Computed values

## barium tin zirconium oxide (Ba2SnZrO6) (P4/mmm, #123)
SevenNet-0 (machine-learned potential) results
B0: 145 GPa

## Cl2Hg3O2 (P2_1/c, #14)
r2SCAN+rVV10 results
B0: 68 GPa

## Mg-Pt-Pb compound Mg2Pt2Pb (P4/mbm, #127)
r²SCAN results
B0: 101 GPa

## EuB2O4 (Fdd2)
r²SCAN results
B0: 76 GPa